Simulation summary

r²SCAN+U predicts that Sn2FeMgO6 in P1 (at 600 K) has a grain-interior phonon thermal conductivity parallel to a at 100 nm grain size of 3.4 W m⁻¹ K⁻¹, an intragranular κ_lat along the b axis (grain size 100 nm) of 3.3 W m⁻¹ K⁻¹ and a grain-interior phonon thermal conductivity parallel to c at 100 nm grain size of 2.9 W m⁻¹ K⁻¹. DFT-r2SCAN gives ZnS in P3m1 (at 300 K) a grain-interior phonon thermal conductivity parallel to a at 100 nm grain size of 10 W m⁻¹ K⁻¹, an intragranular κ_lat along the b axis (grain size 100 nm) of 10 W m⁻¹ K⁻¹ and a grain-interior phonon thermal conductivity parallel to c at 100 nm grain size of 7.2 W m⁻¹ K⁻¹. r²SCAN+U predicts that IrCoAgF6 in P-31c (at 300 K) has a grain-interior phonon thermal conductivity parallel to a at 100 nm grain size of 1.8 W m⁻¹ K⁻¹, an intragranular κ_lat along the b axis (grain size 100 nm) of 1.8 W m⁻¹ K⁻¹ and a grain-interior phonon thermal conductivity parallel to c at 100 nm grain size of 0.79 W m⁻¹ K⁻¹. DFT-r2SCAN predicts that IrAlF6 in R-3 (at 300 K) has a grain-interior phonon thermal conductivity parallel to a at 100 nm grain size of 10 W m⁻¹ K⁻¹, an intragranular κ_lat along the b axis (grain size 100 nm) of 10 W m⁻¹ K⁻¹ and a grain-interior phonon thermal conductivity parallel to c at 100 nm grain size of 13 W m⁻¹ K⁻¹. DFT-r2SCAN gives PtAgTeO6 in C2/c (at 600 K) a grain-interior phonon thermal conductivity parallel to a at 100 nm grain size of 4.6 W m⁻¹ K⁻¹, an intragranular κ_lat along the b axis (grain size 100 nm) of 4.2 W m⁻¹ K⁻¹ and a grain-interior phonon thermal conductivity parallel to c at 100 nm grain size of 1.4 W m⁻¹ K⁻¹. DFT-r2SCAN gives InMn2AgS4 in I-42m (at 300 K) a grain-interior phonon thermal conductivity parallel to a at 100 nm grain size of 1.6 W m⁻¹ K⁻¹, an intragranular κ_lat along the b axis (grain size 100 nm) of 1.6 W m⁻¹ K⁻¹ and a grain-interior phonon thermal conductivity parallel to c at 100 nm grain size of 1.4 W m⁻¹ K⁻¹. DFT-r2SCAN predicts that MgCu2SiSe4 in I-42m (at 300 K) has a grain-interior phonon thermal conductivity parallel to a at 100 nm grain size of 2.4 W m⁻¹ K⁻¹, an intragranular κ_lat along the b axis (grain size 100 nm) of 2.4 W m⁻¹ K⁻¹ and a grain-interior phonon thermal conductivity parallel to c at 100 nm grain size of 1.8 W m⁻¹ K⁻¹. DFT-r2SCAN predicts that ZnCaAsF in P4/nmm (at 300 K) has a grain-interior phonon thermal conductivity parallel to a at 100 nm grain size of 3.5 W m⁻¹ K⁻¹, an intragranular κ_lat along the b axis (grain size 100 nm) of 3.5 W m⁻¹ K⁻¹ and a grain-interior phonon thermal conductivity parallel to c at 100 nm grain size of 1.3 W m⁻¹ K⁻¹. DFT-r2SCAN predicts that ZnLa2BaS5 in I4/mcm (at 300 K) has a grain-interior phonon thermal conductivity parallel to a at 100 nm grain size of 1.1 W m⁻¹ K⁻¹, an intragranular κ_lat along the b axis (grain size 100 nm) of 1.1 W m⁻¹ K⁻¹ and a grain-interior phonon thermal conductivity parallel to c at 100 nm grain size of 1.1 W m⁻¹ K⁻¹. r²SCAN+rVV10 predicts that BeTe in R-3m (at 300 K) has a grain-interior phonon thermal conductivity parallel to a at 100 nm grain size of 15 W m⁻¹ K⁻¹, an intragranular κ_lat along the b axis (grain size 100 nm) of 15 W m⁻¹ K⁻¹ and a grain-interior phonon thermal conductivity parallel to c at 100 nm grain size of 0.98 W m⁻¹ K⁻¹. r²SCAN+rVV10 gives Ba2ZnAsN in P21/m (at 600 K) a grain-interior phonon thermal conductivity parallel to a at 100 nm grain size of 0.84 W m⁻¹ K⁻¹, an intragranular κ_lat along the b axis (grain size 100 nm) of 1.5 W m⁻¹ K⁻¹ and a grain-interior phonon thermal conductivity parallel to c at 100 nm grain size of 0.75 W m⁻¹ K⁻¹. DFT-r2SCAN predicts that MnPdTiSe4 in Cm (at 300 K) (remark: metallic, and in good metals electrons carry most of the heat; the lattice part leaves out scattering by electrons, so may be too high) has a grain-interior phonon thermal conductivity parallel to a at 100 nm grain size of 0.76 W m⁻¹ K⁻¹, an intragranular κ_lat along the b axis (grain size 100 nm) of 1.3 W m⁻¹ K⁻¹ and a grain-interior phonon thermal conductivity parallel to c at 100 nm grain size of 0.66 W m⁻¹ K⁻¹. r²SCAN+rVV10 predicts that MnSrBaS3 in Pnma (at 600 K) has a grain-interior phonon thermal conductivity parallel to a at 100 nm grain size of 0.66 W m⁻¹ K⁻¹, an intragranular κ_lat along the b axis (grain size 100 nm) of 1.2 W m⁻¹ K⁻¹ and a grain-interior phonon thermal conductivity parallel to c at 100 nm grain size of 0.67 W m⁻¹ K⁻¹. DFT-r2SCAN predicts that CuNd2RbS4 in Cmcm (at 300 K) has a grain-interior phonon thermal conductivity parallel to a at 100 nm grain size of 2.4 W m⁻¹ K⁻¹, an intragranular κ_lat along the b axis (grain size 100 nm) of 1.1 W m⁻¹ K⁻¹ and a grain-interior phonon thermal conductivity parallel to c at 100 nm grain size of 1.3 W m⁻¹ K⁻¹. r²SCAN+U predicts that NiBaF4 in Cmc2_1 (at 300 K) has a grain-interior phonon thermal conductivity parallel to a at 100 nm grain size of 1.5 W m⁻¹ K⁻¹, an intragranular κ_lat along the b axis (grain size 100 nm) of 0.92 W m⁻¹ K⁻¹ and a grain-interior phonon thermal conductivity parallel to c at 100 nm grain size of 1.2 W m⁻¹ K⁻¹. r²SCAN+rVV10 predicts that ErSCl in Pmmn (at 600 K) has a grain-interior phonon thermal conductivity parallel to a at 100 nm grain size of 2.6 W m⁻¹ K⁻¹, an intragranular κ_lat along the b axis (grain size 100 nm) of 2.6 W m⁻¹ K⁻¹ and a grain-interior phonon thermal conductivity parallel to c at 100 nm grain size of 0.35 W m⁻¹ K⁻¹. DFT-r2SCAN gives PdMgLa2O6 in P2_1/c (at 600 K) a grain-interior phonon thermal conductivity parallel to a at 100 nm grain size of 2.0 W m⁻¹ K⁻¹, an intragranular κ_lat along the b axis (grain size 100 nm) of 1.9 W m⁻¹ K⁻¹ and a grain-interior phonon thermal conductivity parallel to c at 100 nm grain size of 2.0 W m⁻¹ K⁻¹. DFT-r2SCAN gives SrGeSeO6 in P312 (at 600 K) a grain-interior phonon thermal conductivity parallel to a at 100 nm grain size of 5.3 W m⁻¹ K⁻¹, an intragranular κ_lat along the b axis (grain size 100 nm) of 5.3 W m⁻¹ K⁻¹ and a grain-interior phonon thermal conductivity parallel to c at 100 nm grain size of 2.4 W m⁻¹ K⁻¹. r²SCAN+U predicts that NiWO4 in C2/m (at 300 K) has a grain-interior phonon thermal conductivity parallel to a at 100 nm grain size of 3.5 W m⁻¹ K⁻¹, an intragranular κ_lat along the b axis (grain size 100 nm) of 3.1 W m⁻¹ K⁻¹ and a grain-interior phonon thermal conductivity parallel to c at 100 nm grain size of 3.8 W m⁻¹ K⁻¹. DFT-r2SCAN gives PdSe in P4_2/m (at 600 K) a grain-interior phonon thermal conductivity parallel to a at 100 nm grain size of 3.0 W m⁻¹ K⁻¹, an intragranular κ_lat along the b axis (grain size 100 nm) of 3.0 W m⁻¹ K⁻¹ and a grain-interior phonon thermal conductivity parallel to c at 100 nm grain size of 2.1 W m⁻¹ K⁻¹. r²SCAN+U gives WCrO3 in P2_1/c (at 600 K) a grain-interior phonon thermal conductivity parallel to a at 100 nm grain size of 3.5 W m⁻¹ K⁻¹, an intragranular κ_lat along the b axis (grain size 100 nm) of 3.7 W m⁻¹ K⁻¹ and a grain-interior phonon thermal conductivity parallel to c at 100 nm grain size of 3.4 W m⁻¹ K⁻¹. DFT-r2SCAN predicts that Ga2Cu2TeS3 in C2 (at 300 K) has a grain-interior phonon thermal conductivity parallel to a at 100 nm grain size of 3.3 W m⁻¹ K⁻¹, an intragranular κ_lat along the b axis (grain size 100 nm) of 3.0 W m⁻¹ K⁻¹ and a grain-interior phonon thermal conductivity parallel to c at 100 nm grain size of 3.2 W m⁻¹ K⁻¹. DFT-r2SCAN gives TiSc2Ag2S6 in P-31m (at 300 K) a grain-interior phonon thermal conductivity parallel to a at 100 nm grain size of 1.3 W m⁻¹ K⁻¹, an intragranular κ_lat along the b axis (grain size 100 nm) of 1.3 W m⁻¹ K⁻¹ and a grain-interior phonon thermal conductivity parallel to c at 100 nm grain size of 0.50 W m⁻¹ K⁻¹. DFT-r2SCAN predicts that ThOS in P4/nmm (at 300 K) has a grain-interior phonon thermal conductivity parallel to a at 100 nm grain size of 7.4 W m⁻¹ K⁻¹, an intragranular κ_lat along the b axis (grain size 100 nm) of 7.4 W m⁻¹ K⁻¹ and a grain-interior phonon thermal conductivity parallel to c at 100 nm grain size of 3.5 W m⁻¹ K⁻¹.